LAK run on MgGaAlSe2STe [P1] finished: cell volume = 191.0 Å³, number of formula units Z = 1
DFT-PBE run on ScGa₂AlO₆ [P-6m2, No. 187] finished: cell volume = 109.2 Å³, number of atoms in the cell = 10, volume per atom = 10.92 Å³